{"formula": "ZrAg3In", "sg": "Cmcm", "xc": "DFT-r2SCAN", "plasma frequency [eV]": 3.86, "rms Fermi velocity [×10⁵ m/s]": 5.73, "resistivity times mean free path [×10⁻¹⁶ Ω m²]": 20.7, "lowest plasma frequency [eV]": 2.89, "highest plasma frequency [eV]": 4.63, "resistivity times mean free path along best axis [×10⁻¹⁶ Ω m²]": 14.8}